compound; space group; functional; result
Hg₃S₂Te; C2; r2SCAN+rVV10; "cell volume 317.3 Å³; number of formula units Z 2"
BeCdS₂SeZn; P2₁; PET-OMAD-S (machine-learned potential); "volume of the conventional unit cell (12 atoms) 237.2 Å³; volume per atom 19.77 Å³"
SrLaCuFeO5; P2/m; r2SCAN+U; "unit cell volume (Z = 2) 229.0 Å³; volume per atom 12.72 Å³"
CdPb₆STe₆; R3m; GFN1-xTB (tight binding); cell volume V (hexagonal axes, 42 atoms) 1216 Å³
Co₃Ta₂V; P6₃/mmc; SevenNet-0 (machine-learned potential); "volume of the conventional unit cell 159.8 Å³; number of atoms in the cell 12"
S₆Ta₂Ti; P6₃/mcm; r2SCAN meta-GGA; "unit-cell volume 369.0 Å³; number of atoms in the cell 18"
Hf2ZrN4; C2/m; r2SCAN meta-GGA; "unit cell volume 186.3 Å³; number of atoms in the cell 14"
AsIn₂P; Cm; DFT (PBE); cell volume V (24 atoms) 677.9 Å³
La2Rh2Au; Cmmm; r2SCAN meta-GGA; "cell volume (Z = 2) 232.1 Å³; volume per atom 23.21 Å³"
BiNb₃NiO₁₃Pb₃; P1; r2SCAN meta-GGA; "volume of the conventional unit cell (Z = 1) 299.5 Å³; volume per atom 14.26 Å³"
CoIn₈Y₂; P4/mmm; DFT (PBEsol); "cell volume V 248.1 Å³; number of atoms in the cell 11; volume per atom 22.55 Å³"
Pb2Cd2S3Te; Pm; DFT-LDA; "cell volume V 225.1 Å³; number of formula units Z 1"
BaRh2Sn; P63/mmc; r2SCAN meta-GGA; cell volume (Z = 2) 202.6 Å³
vacancy-ordered double perovskite cesium zirconium iodide; -; DFT (PBEsol); conventional cell volume (36 atoms) 1530 Å³
Cu₂GaInO₄; P3̄m1; PET-OMat-S+D3(BJ) (machine-learned potential); cell volume (8 atoms) 100.0 Å³
CdGaIrNi; F4̄3m; PET-OMat-S (machine-learned potential); "unit cell volume 239.1 Å³; number of atoms in the cell 16"